| crystal | symmetry | method | remark | result |
|---|---|---|---|---|
| Lu3GaO6 | Cmc21 | HSE06 hybrid DFT | - | volume 12.6 Å^3/atom |
| Hf2Ni | I4/mcm | DFT (PBEsol) | - | basal-plane ρe-ph at 300 K 124.7 μΩ cm; 300 K lattice-scattering resistivity along c 99.95 μΩ cm; dimensionless electron–phonon coupling λel-ph 0.587; mean free path of electrons at 300 K 2.159 nm |
| Ti2RhCu | P4mm | PET-OMat-S (machine-learned potential) | - | frequency of the lowest Γ-point optical mode (negative values denote imaginary frequencies) 144.2 cm⁻¹ |
| VSe | P63/mmc | DFT (PBEsol) | not the ground state | formation energy per atom -0.50 eV per atom |
| SrPb(CO3)2 | R3m | DFT (PBEsol) | - | D_calc 5.36 g/cc |
| Sc2Al | Cmmm | a learned potential, on a structure that the potential relaxed and DFT didn't | - | MLIP-relaxed volume (no DFT relaxation) 21.06 Å^3/atom; E_f (MLIP energy and geometry, not DFT-relaxed) -0.272 eV per atom; MLP-predicted formation energy with respect to competing phases for a structure relaxed by the MLP only, without DFT 96 meV/atom |
| Cs4Br9Cl3 | Pmn21 | r2SCAN+rVV10 | - | volume 36.0 Å^3/atom |
| LaI2Br | Cmcm | r2SCAN+rVV10 | - | ε(0) 8.7 |